Task: estimate the r2SCAN+rVV10 result for C10H12Br2CuN4O2 in P-1, no. 2.
Answer: phonon free energy at 50 K 197 meV atom⁻¹, phonon free energy at 100 K 195 meV atom⁻¹, phonon free energy at 200 K 188 meV atom⁻¹, phonon free energy at 298 K 176 meV atom⁻¹, phonon free energy at 600 K 121 meV atom⁻¹ and phonon free energy at 1000 K 9 meV atom⁻¹